First-principles data

GGA-PBEsol run on yttrium nickel magnesium nitride Y3Ni3Mg2N2 [R-3m, No. 166] finished: volume of the conventional unit cell (hexagonal axes, Z = 6) = 974.8 Å³
SevenNet-0 (machine-learned potential) run on SrAuBi intermetallic [P63/mmc, No. 194] finished: volume of the conventional unit cell (Z = 2) = 186.2 Å³, volume per atom = 31.03 Å³
HSE06+D3 run on tin platinum sulfide SnPt3S8 [P-3m1, No. 164] finished: volume of the conventional unit cell (Z = 1) = 239.2 Å³
r²SCAN run on La3YSn4 [Cm] finished: volume of the conventional unit cell = 498.3 Å³, number of atoms in the cell = 16
r²SCAN run on LaY2Sc2 intermetallic [P4/mbm, No. 127] finished: volume of the conventional unit cell = 311.0 Å³, number of formula units Z = 2
GGA-PBEsol run on ordered Al0.25In0.5Ga0.25As [P-42m, No. 111] finished: volume of the conventional unit cell = 203.0 Å³, number of atoms in the cell = 8
r²SCAN run on AsBaO6Rh [P312, No. 149] finished: volume of the conventional unit cell (9 atoms) = 128.5 Å³
PET-OMat-S (machine-learned potential) run on SrPtZnGa intermetallic [R3m, No. 160] finished: volume of the conventional unit cell (hexagonal axes, 12 atoms) = 278.6 Å³
r²SCAN run on BaPd2Ga5 intermetallic [Immm, No. 71] finished: volume of the conventional unit cell = 316.2 Å³, number of atoms in the cell = 16, volume per atom = 19.76 Å³
r²SCAN run on lanthanum cadmium oxide La3CdO [Pm-3m, No. 221] finished: volume of the conventional unit cell (5 atoms) = 131.4 Å³
r2SCAN+rVV10 run on BaLuPt intermetallic [P4/nmm, No. 129] finished: volume of the conventional unit cell (Z = 2) = 176.8 Å³
PBE+D3 run on ordered CdS0.5Te0.5 [P3m1, No. 156] finished: volume of the conventional unit cell = 121.0 Å³, number of atoms in the cell = 4
GGA-PBE run on YCoPb5 intermetallic [P4/mmm, No. 123] finished: volume of the conventional unit cell (7 atoms) = 188.4 Å³
MACE-MPA-0 (machine-learned potential) run on ZrTiFe2H2 [Amm2] finished: volume of the conventional unit cell (12 atoms) = 124.7 Å³
GGA-PBEsol run on Pt2Au2Mg3Ag intermetallic [R-3m, No. 166] finished: volume of the conventional unit cell (hexagonal axes, Z = 6) = 789.8 Å³
GGA-PBEsol run on C5N3Nb4Ta3V [Cm, No. 8] finished: volume of the conventional unit cell (Z = 2) = 345.3 Å³, volume per atom = 10.79 Å³